[Boltzmann transport with scattering in proportion to the density of states (r2SCAN's bands fitted to HSE06's, with spin-orbit coupling)] Cd5OS4 [I-4m2], temperature: 900, bands: hse06, doping: 19: Seebeck coefficient with 10¹⁹ electrons per cm³ at 900 K, with scattering in proportion to the density of states = -166 μV/K, Seebeck coefficient with 10¹⁹ holes per cm³ at 900 K, with scattering in proportion to the density of states = 479 μV/K